First-principles data

LiNiPO₄ (lithium nickel phosphate) (#63) by harmonic phonons (r2SCAN+U, with PBEsol+U's Born charges) -> vibrational contribution to the entropy at T = 298 K from r2SCAN with a Hubbard U correction 103.6 J/(mol K), phonon heat capacity at 298 K in the harmonic approximation (r2SCAN+U) 116.2 J/(mol K), minimum phonon frequency over cell-doubling q-points calculated with r2SCAN+U (negative values indicate imaginary modes) 102 cm^-1, r2SCAN+U top-to-bottom frequency ratio of the first phonon gap (1 if gapless) 1.05, highest Γ-point phonon frequency without LO-TO splitting (r2SCAN+U) 1146 cm^-1, frequency of the most unstable phonon mode from r²SCAN+U (negative, or 0 if all modes are stable) 0 cm^-1
Ti2VO5 (C2/c) by harmonic phonons (r2SCAN+U, with PBEsol+U's Born charges) -> vibrational contribution to the entropy at T = 298 K from r2SCAN with a Hubbard U correction 129.6 J/(mol K), phonon heat capacity at 298 K in the harmonic approximation (r2SCAN+U) 149.6 J/(mol K), minimum phonon frequency over cell-doubling q-points calculated with r2SCAN+U (negative values indicate imaginary modes) 97 cm^-1, r2SCAN+U top-to-bottom frequency ratio of the first phonon gap (1 if gapless) 1, highest Γ-point phonon frequency without LO-TO splitting (r2SCAN+U) 722 cm^-1, frequency of the most unstable phonon mode from r²SCAN+U (negative, or 0 if all modes are stable) 0 cm^-1
SrV₂O₅ (#59) by harmonic phonons (r2SCAN+U, with PBEsol+U's Born charges) -> vibrational contribution to the entropy at T = 298 K from r2SCAN with a Hubbard U correction 150.4 J/(mol K), phonon heat capacity at 298 K in the harmonic approximation (r2SCAN+U) 148.8 J/(mol K), minimum phonon frequency over cell-doubling q-points calculated with r2SCAN+U (negative values indicate imaginary modes) 32 cm^-1, r2SCAN+U top-to-bottom frequency ratio of the first phonon gap (1 if gapless) 1.09, highest Γ-point phonon frequency without LO-TO splitting (r2SCAN+U) 946 cm^-1, frequency of the most unstable phonon mode from r²SCAN+U (negative, or 0 if all modes are stable) 0 cm^-1
Sr3Ti5O12 (Ia-3d) by harmonic phonons (r2SCAN+U, with PBEsol+U's Born charges) -> vibrational contribution to the entropy at T = 298 K from r2SCAN with a Hubbard U correction 388 J/(mol K), phonon heat capacity at 298 K in the harmonic approximation (r2SCAN+U) 386 J/(mol K), minimum phonon frequency over cell-doubling q-points calculated with r2SCAN+U (negative values indicate imaginary modes) 76 cm^-1, r2SCAN+U top-to-bottom frequency ratio of the first phonon gap (1 if gapless) 1.22, highest Γ-point phonon frequency without LO-TO splitting (r2SCAN+U) 816 cm^-1, frequency of the most unstable phonon mode from r²SCAN+U (negative, or 0 if all modes are stable) 0 cm^-1
Fe₆Ti₄O₁₅ (#2) by harmonic phonons (r2SCAN+U, with PBEsol+U's Born charges) -> vibrational contribution to the entropy at T = 298 K from r2SCAN with a Hubbard U correction 442 J/(mol K), phonon heat capacity at 298 K in the harmonic approximation (r2SCAN+U) 478 J/(mol K), minimum phonon frequency over cell-doubling q-points calculated with r2SCAN+U (negative values indicate imaginary modes) 62 cm^-1, r2SCAN+U top-to-bottom frequency ratio of the first phonon gap (1 if gapless) 1, highest Γ-point phonon frequency without LO-TO splitting (r2SCAN+U) 724 cm^-1, frequency of the most unstable phonon mode from r²SCAN+U (negative, or 0 if all modes are stable) 0 cm^-1